DFT results

GGA-PBEsol predicts that Ti3Ni3GeSi2 (space group P-62m, no. 189) has a lowest optical phonon at the zone centre (negative if imaginary) of 126.3 cm⁻¹.

optPBE-vdW predicts that Zn6TiO8 (space group Fm-3m, no. 225) has a lowest optical phonon at the zone centre (negative if imaginary) of 48.34 cm⁻¹.

r²SCAN gives Pd4SnGe3 (space group Pm, no. 6) a states at Fermi level with spin-orbit coupling of 0.27 per eV per atom.

PET-OMat-S (machine-learned potential) gives C substituting for N (site 2 of 3) in Ga2AlN3 (space group Cc) (1 in 24) a substitution energy of 3.22 eV.

r²SCAN gives CuRhSiS4 (space group Imma) (at 300 K) a cubic forces at classical thermal displacements percent of harmonic of 14, a four phonon percent of heat carrying phonons scattering of 6 and a tunnelling percent of conductivity of 2.

GGA-PBEsol gives HfZr2 (space group Cmcm, no. 63) a formation energy of 0.00 eV per atom.

EAM (force field) gives Ni4Pt4Cu (space group I4/mmm) an elastic constant C44 of 80.05 GPa, a highest zone-centre vibration of the computed cell of 250.3 cm⁻¹, an energy of mixing from Ni8Cu and Pt8Cu in the I4/mmm structure of -135.5 meV/atom, a Poisson's ratio (Hill average) of 0.376, a longitudinal speed of sound in a polycrystal of 4.139 km/s and a transverse speed of sound in a polycrystal of 1.847 km/s.

r2SCAN with HSE06 band edges predicts that arsenic on the germanium site (As_Ge) in Ge7Si25 (space group P1, no. 1) (site 1a at 1.0 0.99 0.25) has a transition level above valence band (+1/0) of 1.04 eV and a transition level below conduction band (+1/0) of 0.03 eV.

the Boltzmann equation for a metal (r2SCAN, scaled by Ziman's formula, with PBEsol's spin-orbit correction) predicts that Zr10Al3Sb3 (space group P-62m, no. 189) has a phonon-limited resistivity at 77 K by Ziman's formula in r2SCAN, with any correction for spin-orbit coupling of 10.65 μΩ cm.

r²SCAN gives ZnBeSe2 (space group Pna21, no. 33) a formation energy of -0.88 eV per atom.

r2SCAN+rVV10 gives the monoclinic Sr2Ru3O10(10-1)/CsCl-type YbIn(110) interface a work of separation of 5.01 J/m², a shortest distance across of 2.10 Å and a contact potential of 2.31 eV.

HSE predicts that KLi2CeI6 (space group R3, no. 146) has a sizes of the largest moments within atomic spheres (Ce) of 1.01 μB.

When CoO (NaCl type) is measured, the ordered moment is 3.8 μB (for Co, low temperature, type 2 structure, moment 11.5 deg from [001], neutron diffraction). r²SCAN gives CoO (space group F-43m, no. 216) (spins up-up-down-down) a largest spin moment on one atom of 2.318 μB.

r2SCAN+U predicts that NaUSiO5 (space group C2/c) has a field gradient Vzz (Na) of -1.68 ×10²¹ V/m², a field gradient's asymmetry (Na) of 0.82, a quadrupole coupling size (Na) of 4.23 MHz, a highest NQR line (Na) of 2.34 MHz, a field gradient Vzz (Si) of -0.70 ×10²¹ V/m² and a field gradient's asymmetry (Si) of 0.60.

HSE gives Sc2S3(001) (space group Fddd, no. 70) (16.4 Å film) a surface electron affinity of 3.92 eV.

r²SCAN predicts that La3Pt5Si (space group Imma, no. 74) has a nearest neighbours (Pt–Si) of 2.47 Å and a nearest neighbours (La–Pt) of 2.97 Å.

r²SCAN predicts that TiCuZnGa (space group Pmmm, no. 47) has a mean interband ε2 from 800 to 2500 nm of 34.

r²SCAN predicts that SrRhGe3 (space group I4mm, no. 107) (at 600 K) (remark: metallic, and in good metals electrons carry most of the heat; by r2SCAN, their part is 26 W/(m K) at 300 K; the lattice part leaves out scattering by electrons, so may be too high) has a lattice thermal conductivity of 1.8 W/(m K), an isotopically pure lattice thermal conductivity of 1.8 W/(m K), a lattice thermal conductivity in 100 nm grains of 1.5 W/(m K), a lattice thermal diffusivity of 0.86 mm²/s, an isochoric heat capacity of 2.04 MJ/(m³ K) and a heat capacity weighted anharmonic linewidth percent of frequency of 3.5.

GGA-PBEsol predicts that CdHgZn2Te4 (space group P3m1, no. 156) has a formation energy of -0.31 eV per atom.

r²SCAN gives Sr2LaSbO6 (space group R-3, no. 148) (at 300 K) a lattice thermal conductivity within one 100 nm grain (a) of 1.4 W/(m K), a lattice thermal conductivity within one 100 nm grain (b) of 1.4 W/(m K) and a lattice thermal conductivity within one 100 nm grain (c) of 1.1 W/(m K).

r²SCAN predicts that Mg17Al11Ge (space group Cm, no. 8) has an elastic constant (C44) of 36.0 GPa, an elastic constant (C55) of 21.6 GPa, an elastic constant (C66) of 22.2 GPa, an elastic constant (C15) of -0.6 GPa, an elastic constant (C25) of -0.3 GPa and an elastic constant (C35) of -0.1 GPa.

r²SCAN predicts that PbOsF6 (space group P-1, no. 2) has a Neel temperature of 2.3 K, a mean field temperature of 3.8 K, a Curie Weiss temperature of 0.27 K, a magnon bandwidth of 1.6 meV, a fastest magnon speed of 0.46 km/s and a slowest magnon speed of 0.10 km/s.

SevenNet-l3i5 (machine-learned potential) predicts that AgPbTeF (space group P4/nmm, no. 129) has a shear modulus (Hill average) of 4.57 GPa, a Young's modulus (Hill average) of 13.24 GPa, an elastic constant C11 of 65.60 GPa, an elastic constant C12 of 26.15 GPa, an elastic constant C13 of 35.94 GPa and an elastic constant C33 of 54.20 GPa.

r²SCAN predicts that MgAl4SiP6 (space group C222, no. 21) (temperature: 300) has a lattice thermal conductivity in its best direction at 300 K by the Boltzmann equation in r2SCAN of 52.61 W/(m K), a mean lattice thermal conductivity with one isotope of each element at 300 K by the Boltzmann equation in r2SCAN of 49.97 W/(m K), a share of the heat-carrying phonons' scattering that is by four-phonon collisions at 300 K by the Boltzmann equation in r2SCAN of 6.8 %, a free path beyond which half of the heat is carried at 300 K by the Boltzmann equation in r2SCAN of 293.8 nm, a lattice thermal conductivity along a at 300 K by the Boltzmann equation in r2SCAN of 43.07 W/(m K) and a lattice thermal conductivity along b at 300 K by the Boltzmann equation in r2SCAN of 52.61 W/(m K).